[r2SCAN+rVV10] Tl3CeU2Te6 in C2/m: thallium 6s occupation number per atom = 1.9, VBM-referenced center of mass of the occupied Tl 6s partial DOS = -5.43 eV, thallium 6p occupation number per atom = 1.0, cerium 5d occupation number per atom = 1.8, cerium 4f occupation number per atom = 1.2, VBM-referenced center of mass of the occupied Ce 4f partial DOS = -0.47 eV
[r2SCAN meta-GGA] EuHf(SO4)3 in R3c: europium 5d occupation number per atom = 0.7, VBM-referenced center of mass of the occupied Eu 5d partial DOS = -8.53 eV, europium 4f occupation number per atom = 7.0, VBM-referenced center of mass of the occupied Eu 4f partial DOS = -0.06 eV, hafnium 5d occupation number per atom = 1.3, VBM-referenced center of mass of the occupied Hf 5d partial DOS = -8.10 eV
[r2SCAN+rVV10] Ag4Br2Cl2F in C2/m: fluorine 2p occupation number per atom = 5.7, mean energy of the filled fluorine 2p states measured from the Fermi level = -3.71 eV
[r2SCAN meta-GGA] Mg3Rh4Sn4 in Immm: rhodium 4d occupation number per atom = 8.7, mean energy of the filled rhodium 4d states measured from the Fermi level = -2.43 eV, tin 5s occupation number per atom = 1.4, mean energy of the filled tin 5s states measured from the Fermi level = -7.67 eV, tin 5p occupation number per atom = 2.7, mean energy of the filled tin 5p states measured from the Fermi level = -3.63 eV
[r2SCAN meta-GGA] EuC2O2N2 in R3c: europium 5d occupation number per atom = 0.8, VBM-referenced center of mass of the occupied Eu 5d partial DOS = -6.53 eV, europium 4f occupation number per atom = 6.9, VBM-referenced center of mass of the occupied Eu 4f partial DOS = -0.12 eV, carbon 2p occupation number per atom = 1.3, VBM-referenced center of mass of the occupied C 2p partial DOS = -8.78 eV
[r2SCAN+rVV10] indium formate (C3H3InO6) in No. 173: indium 5s occupation number per atom = 0.6, VBM-referenced center of mass of the occupied In 5s partial DOS = -5.76 eV, indium 5p occupation number per atom = 0.8, VBM-referenced center of mass of the occupied In 5p partial DOS = -4.77 eV, hydrogen 1s occupation number per atom = 0.8, VBM-referenced center of mass of the occupied H 1s partial DOS = -5.24 eV
[r2SCAN meta-GGA] ordered BaIn1.5Ga2.5 in No. 115: gallium 4s occupation number per atom = 1.2, mean energy of the filled gallium 4s states measured from the Fermi level = -6.23 eV, gallium 4p occupation number per atom = 2.2, mean energy of the filled gallium 4p states measured from the Fermi level = -3.11 eV
[r2SCAN meta-GGA] V5Cr4Zn in P4/mmm: vanadium 3d occupation number per atom = 3.9, mean energy of the filled vanadium 3d states measured from the Fermi level = -1.60 eV, chromium 3d occupation number per atom = 5.2, mean energy of the filled chromium 3d states measured from the Fermi level = -1.66 eV, zinc 3d occupation number per atom = 9.9, mean energy of the filled zinc 3d states measured from the Fermi level = -7.23 eV
[r2SCAN meta-GGA] Ga2In5Mg2 in No. 2: gallium 4p occupation number per atom = 2.4, mean energy of the filled gallium 4p states measured from the Fermi level = -3.14 eV
[r2SCAN meta-GGA] La3PtZn3 in No. 44: zinc 3d occupation number per atom = 9.9, mean energy of the filled zinc 3d states measured from the Fermi level = -7.34 eV
[r2SCAN meta-GGA] Rh2Sn4Y in No. 62: tin 5p occupation number per atom = 2.6, mean energy of the filled tin 5p states measured from the Fermi level = -3.63 eV
[r2SCAN meta-GGA] Ni6PtSb in No. 225: antimony 5p occupation number per atom = 3.6, mean energy of the filled antimony 5p states measured from the Fermi level = -5.61 eV
[r2SCAN meta-GGA] C2CoLa in No. 9: carbon 2p occupation number per atom = 3.2, mean energy of the filled carbon 2p states measured from the Fermi level = -4.97 eV
[r2SCAN meta-GGA] Ga3Hf3Ir2 in No. 189: hafnium 5d occupation number per atom = 3.0, mean energy of the filled hafnium 5d states measured from the Fermi level = -3.12 eV, iridium 5d occupation number per atom = 7.9, mean energy of the filled iridium 5d states measured from the Fermi level = -3.54 eV, gallium 4s occupation number per atom = 1.1, mean energy of the filled gallium 4s states measured from the Fermi level = -6.65 eV
[r2SCAN meta-GGA] MgInAl in C2/m: indium 5s occupation number per atom = 1.3, mean energy of the filled indium 5s states measured from the Fermi level = -5.36 eV, indium 5p occupation number per atom = 2.3, mean energy of the filled indium 5p states measured from the Fermi level = -3.11 eV, aluminum 3p occupation number per atom = 2.4, mean energy of the filled aluminum 3p states measured from the Fermi level = -3.74 eV
[r2SCAN meta-GGA] NiS2Sr in No. 129: nickel 3d occupation number per atom = 8.6, mean energy of the filled nickel 3d states measured from the Fermi level = -2.39 eV, sulfur 3p occupation number per atom = 5.0, mean energy of the filled sulfur 3p states measured from the Fermi level = -3.44 eV
[r2SCAN meta-GGA] Ag3GaMg in No. 14: silver 4d occupation number per atom = 9.8, mean energy of the filled silver 4d states measured from the Fermi level = -5.20 eV, gallium 4s occupation number per atom = 1.5, mean energy of the filled gallium 4s states measured from the Fermi level = -6.24 eV, gallium 4p occupation number per atom = 2.8, mean energy of the filled gallium 4p states measured from the Fermi level = -3.25 eV
[r2SCAN+rVV10] ordered ScBr1.5Cl0.5 in No. 12: scandium 3d occupation number per atom = 1.7, VBM-referenced center of mass of the occupied Sc 3d partial DOS = -2.82 eV, bromine 4p occupation number per atom = 5.4, VBM-referenced center of mass of the occupied Br 4p partial DOS = -5.00 eV, chlorine 3p occupation number per atom = 5.5, VBM-referenced center of mass of the occupied Cl 3p partial DOS = -5.68 eV
[r2SCAN meta-GGA] CuGe4Y2 in No. 38: germanium 4p occupation number per atom = 2.9, mean energy of the filled germanium 4p states measured from the Fermi level = -3.24 eV
[r2SCAN+rVV10] C10H10Br6N2O2U in No. 2: uranium 5f occupation number per atom = 2.7, VBM-referenced center of mass of the occupied U 5f partial DOS = -1.68 eV, carbon 2p occupation number per atom = 2.7, VBM-referenced center of mass of the occupied C 2p partial DOS = -5.16 eV, oxygen 2p occupation number per atom = 4.4, VBM-referenced center of mass of the occupied O 2p partial DOS = -2.76 eV
[r2SCAN meta-GGA] Ag6BaCa5 in No. 65: barium 5p occupation number per atom = 6.0, mean energy of the filled barium 5p states measured from the Fermi level = -14.04 eV, silver 4d occupation number per atom = 9.9, mean energy of the filled silver 4d states measured from the Fermi level = -5.01 eV
[r2SCAN meta-GGA] AlLaSi in No. 187: silicon 3p occupation number per atom = 3.0, mean energy of the filled silicon 3p states measured from the Fermi level = -3.27 eV
[r2SCAN meta-GGA] B6Nb2V in No. 191: niobium 4d occupation number per atom = 4.1, mean energy of the filled niobium 4d states measured from the Fermi level = -4.63 eV, vanadium 3d occupation number per atom = 3.9, mean energy of the filled vanadium 3d states measured from the Fermi level = -2.73 eV, boron 2p occupation number per atom = 2.5, mean energy of the filled boron 2p states measured from the Fermi level = -6.08 eV
[r2SCAN meta-GGA] IrPd2V in No. 40: vanadium 3d occupation number per atom = 3.7, mean energy of the filled vanadium 3d states measured from the Fermi level = -2.30 eV, iridium 5d occupation number per atom = 7.9, mean energy of the filled iridium 5d states measured from the Fermi level = -3.40 eV, palladium 4d occupation number per atom = 9.2, mean energy of the filled palladium 4d states measured from the Fermi level = -3.59 eV
[r2SCAN meta-GGA] Y3Pt12Ga in P4/mmm: yttrium 4d occupation number per atom = 2.2, mean energy of the filled yttrium 4d states measured from the Fermi level = -3.37 eV, platinum 5d occupation number per atom = 9.0, mean energy of the filled platinum 5d states measured from the Fermi level = -3.12 eV, gallium 4s occupation number per atom = 1.3, mean energy of the filled gallium 4s states measured from the Fermi level = -6.81 eV
[r2SCAN meta-GGA] ScZr2AlN in P4/mmm: scandium 3d occupation number per atom = 1.8, mean energy of the filled scandium 3d states measured from the Fermi level = -2.35 eV, zirconium 4d occupation number per atom = 2.9, mean energy of the filled zirconium 4d states measured from the Fermi level = -2.43 eV, aluminum 3p occupation number per atom = 2.5, mean energy of the filled aluminum 3p states measured from the Fermi level = -2.46 eV
[r2SCAN meta-GGA] La3Pt7Au2 in R-3m: lanthanum 5d occupation number per atom = 2.1, mean energy of the filled lanthanum 5d states measured from the Fermi level = -3.38 eV, lanthanum 4f occupation number per atom = 0.2, mean energy of the filled lanthanum 4f states measured from the Fermi level = -2.54 eV, platinum 5d occupation number per atom = 9.0, mean energy of the filled platinum 5d states measured from the Fermi level = -3.32 eV
[r2SCAN+rVV10] Ba2LaNpS6 in No. 14: barium 5p occupation number per atom = 6.0, VBM-referenced center of mass of the occupied Ba 5p partial DOS = -12.24 eV, lanthanum 5d occupation number per atom = 1.8, lanthanum 4f occupation number per atom = 0.2, VBM-referenced center of mass of the occupied La 4f partial DOS = -1.39 eV, neptunium 6d occupation number per atom = 2.6
[r2SCAN meta-GGA] Fe3PdN in Pm-3m: iron 3d occupation number per atom = 6.5, mean energy of the filled iron 3d states measured from the Fermi level = -3.17 eV, palladium 4d occupation number per atom = 9.4, mean energy of the filled palladium 4d states measured from the Fermi level = -3.40 eV, nitrogen 2p occupation number per atom = 4.4, mean energy of the filled nitrogen 2p states measured from the Fermi level = -6.60 eV
[r2SCAN meta-GGA] Ba2C2Ni in No. 164: barium 5p occupation number per atom = 6.0, mean energy of the filled barium 5p states measured from the Fermi level = -14.27 eV, nickel 3d occupation number per atom = 8.9, mean energy of the filled nickel 3d states measured from the Fermi level = -2.03 eV, carbon 2p occupation number per atom = 3.6, mean energy of the filled carbon 2p states measured from the Fermi level = -4.92 eV
[r2SCAN meta-GGA] La3Ni2Sn2 in Immm: lanthanum 5d occupation number per atom = 2.1, mean energy of the filled lanthanum 5d states measured from the Fermi level = -1.81 eV, lanthanum 4f occupation number per atom = 0.2, mean energy of the filled lanthanum 4f states measured from the Fermi level = -1.26 eV, nickel 3d occupation number per atom = 8.9, mean energy of the filled nickel 3d states measured from the Fermi level = -1.63 eV
[r2SCAN+rVV10] C17H16F2O2 in No. 2: fluorine 2p occupation number per atom = 5.3, VBM-referenced center of mass of the occupied F 2p partial DOS = -6.06 eV